Calculated properties

Task: estimate the DFT (r2SCAN) result for V4Be2C5 (space group R-3m).
Answer: theoretical density 5.04 g/cm^3, energy relative to the most stable decomposition products 123 meV/atom, cohesive energy of the solid 6.25 eV/atom and DOS at the Fermi level 0.37 per eV per atom